DFT results

We ran DFT-PBEsol on La2Y2PSbBi2 [P2/m] (-1.2% biaxial strain in the (100) plane) and found that its softest optical mode frequency at q = 0 (negative if unstable) is 53.88 cm⁻¹. When orthorhombic Hf₂ZrGa₃Al₆ [Fmmm, No. 69] (+0.8% equibiaxial strain in (001)) is calculated with PET-MAD-S 1.6 (machine-learned potential), the softest optical mode frequency at q = 0 (negative if unstable) is 67.70 cm⁻¹. When orthorhombic YRhC₂ [Amm2, No. 38] ([010] axis strained uniaxially by +1%) is calculated with PET-MAD-S 1.6 (machine-learned potential), the softest optical mode frequency at q = 0 (negative if unstable) is 167.0 cm⁻¹. We ran DFT-r2SCAN on tetragonal PdIn₂ [I4/mcm, No. 140] and found that its softest optical mode frequency at q = 0 (negative if unstable) is 72.82 cm⁻¹. When tetragonal ordered HgGe₀.₅Si₀.₅As₂ [I-4, No. 82] ([001] axis strained uniaxially by -1%) is calculated with DFT-r2SCAN, the softest optical mode frequency at q = 0 (negative if unstable) is 25.36 cm⁻¹. When orthorhombic HfSnO₄ [Cmmm, No. 65] (under 5 GPa pressure) is calculated with DFT-PBEsol, the softest optical mode frequency at q = 0 (negative if unstable) is 91.74 cm⁻¹, the average lattice thermal conductivity at 300 K is 30.33 W m⁻¹ K⁻¹ and the average κ_L at 300 K (isotopically pure) is 30.87 W m⁻¹ K⁻¹. We ran DFT (LDA) on cubic MgLi₃ [Pm-3m, No. 221] (at the lattice parameters of MgGa₃) and found that its softest optical mode frequency at q = 0 (negative if unstable) is 252.6 cm⁻¹. We ran DFT-r2SCAN on Al5P2As2Sb [I-4m2] and found that its softest optical mode frequency at q = 0 (negative if unstable) is 66.64 cm⁻¹, its average lattice thermal conductivity at 300 K is 37.92 W m⁻¹ K⁻¹, its lattice thermal conductivity perpendicular to the c axis at 300 K is 46.09 W m⁻¹ K⁻¹ and its average κ_L at 300 K (isotopically pure) is 38.36 W m⁻¹ K⁻¹.